Computed values

At the r2SCAN + spin-orbit coupling level, monoclinic Cu2MgSiTe3S (space group Cm, no. 8) shows a split-off energy Δ_so of 0.33 eV, an energy separation of the spin-split valence bands of 7 meV, an α (VB spin splitting) of 0.22 eV Å, a conduction-band spin splitting of 8 meV and a coefficient α of the linear-in-k spin splitting in the conduction band of 0.25 eV Å.
According to r2SCAN + spin-orbit coupling, rhombohedral Li4BaAs2 (space group R-3m, no. 166) has a split-off energy Δ_so of 0.27 eV, an energy separation of the spin-split valence bands of 0.00 meV, an α (VB spin splitting) of 0.00 eV Å, a conduction-band spin splitting of 0.00 meV and a coefficient α of the linear-in-k spin splitting in the conduction band of 0.00 eV Å.